compound; space group; functional; result
La₆Al₂CO; Fm-3m; PET-OMAD-S (machine-learned potential); "cell volume V (40 atoms) 1050 Å³; volume per atom 26.25 Å³"
Gd₈C₈Br₃; Pmm2; r²SCAN+rVV10; "cell volume V 375.2 Å³; number of atoms in the cell 19"
ZnS; P6₂22; rev-vdW-DF2; cell volume V (6 atoms) 106.9 Å³
SrAgF4; C2/m; r²SCAN; "cell volume V 185.9 Å³; number of atoms in the cell 12"
LiH6AsO6; P31c; r²SCAN+rVV10; "cell volume V 199.6 Å³; number of formula units Z 2; volume per atom 7.130 Å³"
MgGa₂S₄; P-42m; r²SCAN; "cell volume V 154.0 Å³; number of formula units Z 1"
Y₂ZnF₈; C2; r²SCAN; "cell volume V 294.8 Å³; number of atoms in the cell 22"
PbSiP₂; R3m; vdW-DF-C09; "cell volume V (hexagonal axes) 311.6 Å³; number of atoms in the cell 12"
MgZn₃Ge₄As₈; P1; r²SCAN; "cell volume V 369.3 Å³; number of formula units Z 1; volume per atom 23.08 Å³"
K₄TeO₅; I4; r²SCAN; "cell volume V (Z = 2) 357.2 Å³; volume per atom 17.86 Å³"
NbFeCoAl; F-43m; r²SCAN; "cell volume V 210.9 Å³; number of formula units Z 4"
HfSnO; P3m1; rVV10; "cell volume V 63.89 Å³; number of formula units Z 1"